Simulation summary

Calculations on orthorhombic AlCrO2Zr6 (Amm2) (at p = 2 GPa) with r2SCAN yield a unit cell dimension a of 8.795 Å, a lattice parameter b of 3.337 Å, a lattice constant c of 11.35 Å, a mass per unit volume of 6.566 g cm⁻³, an average nearest-neighbour interatomic distance of 2.385 Å and a min. Zr–1NN distance of 2.268 Å.
With a dielectric-dependent hybrid + SOC, we obtain for BiSc0.75Al0.25O3/AgNbO3 on SrTiO3(001) (remark: this method failed a lab check: barrier for electrons) a conduction-band offset (AgNbO3 minus BiSc0.75Al0.25O3) of -1.235 eV.
With r²SCAN+rVV10, we obtain for a-C59H20Si11O10 (ρ = 2.711 g/cm³) (remark: a learned potential made the glass; the glass is under strong stress) a specific heat capacity in the harmonic approximation at 100 K of 0.154 J g⁻¹ K⁻¹, a specific heat capacity in the harmonic approximation at 150 K of 0.303 J g⁻¹ K⁻¹, a specific heat capacity in the harmonic approximation at 200 K of 0.461 J g⁻¹ K⁻¹, a specific heat capacity in the harmonic approximation at 250 K of 0.617 J g⁻¹ K⁻¹, a specific heat capacity in the harmonic approximation at room temperature of 0.766 J g⁻¹ K⁻¹ and a specific heat capacity in the harmonic approximation at 400 K of 1.03 J g⁻¹ K⁻¹.
Calculations on K2YPuTe4 (P2/m) with r²SCAN+rVV10 yield an occupation n_3p per K atom of 6.0, a barycentre of the filled part of the K 3p band referenced to the valence band edge Ev of -14.00 eV, an occupation n_4d per Y atom of 1.8, an occupation n_6d per Pu atom of 2.1, an occupation n_5f per Pu atom of 5.3 and a barycentre of the filled part of the Pu 5f band referenced to the valence band edge Ev of -0.71 eV.
Calculations on tetragonal Cu2Sc3Ti (P4mm) with r2SCAN yield a magnetization of 0.22 T and a Fermi-level spin polarization of 14 %.
With r²SCAN with HSE06 band edges, we obtain for Zr on La's site in La2TiO5 (Pnma) (site 4c at 0.14 0.25 0.56, in the growth that favours it most) (remark: further charges may be stable) a formation energy at the VBM for charge state +1 of -2.94 eV.
With r²SCAN+rVV10, we obtain for P6/mmm ScB2(11-20) on top of Pmc2_1 InGaN2(110) [wurtzite (10-10)] a shortest nearest-neighbour distance across the interface of 1.59 Å and an interface dipole of 0.11 eV.
With r2SCAN, we obtain for monoclinic EuIn4 (C2/m) a magnetization of 0.59 T and a Fermi-level spin polarization of 21 %.